Computed values

Formula  Symmetry  Functional  Result
Zn2SSe  P3m1  PBEsol  unit cell volume 332.8 Å³; number of atoms in the cell 16
Ti-Ta-Rh compound Ti₂TaRh₃  P4/mmm  HSEsol  unit cell volume (Z = 1) 87.25 Å³